DFT results

* triclinic copper(II) tungstate: PBE unit-cell volume 143.5 Å³, number of formula units Z 2, volume per atom 11.96 Å³
* cesium cobalt chromium sulfide (Cs2CoCrS4) in Fddd: r2SCAN+rVV10 unit-cell volume (Z = 8) 1802 Å³